Computed values

Task: estimate the r²SCAN result for RaSr2TeO6 in R3m.
Answer: volume 15.9 Å³ per atom

Q: What does EAM (force field) give for beta-CoAl (+2.25% strain along [110], no Poisson relaxation)?
A: The lowest optical phonon at the zone centre (negative if imaginary) is 333.7 cm⁻¹.

Task: estimate the GGA-PBEsol result for SmHfN2 in R-3m.
Answer: mean linear thermal expansion at 300 K in the full quasi-harmonic approximation by PBEsol 7.3 10⁻⁶/K, share of the other modes' expansion at 300 K that stiffening modes cancel, by PBEsol 0.0 % and absolute value of the mean linear thermal expansion at 300 K by PBEsol 7.0 10⁻⁶/K

Q: What does r2SCAN+rVV10 give for As2PoTe2 in C2/m, No. 12?
A: The net moment is 0.00 μB per atom.

Q: What does r2SCAN with the coupling to phonons give for ThPo in Pm-3m, No. 221?
A: The Sommerfeld coefficient γ in r2SCAN is 2.33 mJ/(mol K²).

Q: What does r²SCAN give for SrGeF6 in R-3, No. 148?
A: The density is 4.65 g/cm³ and the cohesive energy is 4.70 eV/atom.

Task: estimate the r²SCAN result for B1 ScN.
Answer: Poisson's ratio (Hill average) 0.187, longitudinal speed of sound in a polycrystal 10.11 km/s, transverse speed of sound in a polycrystal 6.276 km/s and elastic Debye temperature 915.9 K
Measurements on ScN (Fm-3m) find a Debye temperature of 721 K.

Task: estimate the r²SCAN result for Cu3O4 in Fm-3m, No. 225.
Answer: largest atomic moment 0.20 μB, magnetisation 0.13 T, size of the spin polarisation at Fermi level 65 % and lead of parallel spins over the best other order 4.6 meV per magnetic atom

Task: estimate the PET-MAD-S 1.6 (machine-learned potential) result for B2AsSb in P-4m2, No. 115 (ε_biax = +3.6% in the (001) plane, all other strains zero).
Answer: lowest optical phonon at the zone centre (negative if imaginary) 158.2 cm⁻¹

Q: What does PBE+D4 give for the (100) surface of Ga2AlSb3 in I-4m2 (8.8 Å film)?
A: The surface electron affinity is 3.99 eV.

Task: estimate the r²SCAN result for Sc2TcOs in Fm-3m.
Answer: energy of formation -0.19 eV per atom

Task: estimate the r²SCAN result for NaSb3F10 in P63.
Answer: density 4.29 g/cm³, energy above competing phases -13 meV/atom and cohesive energy 3.84 eV/atom
As measured, it has a density of 4.23 g/cm³ (measured density).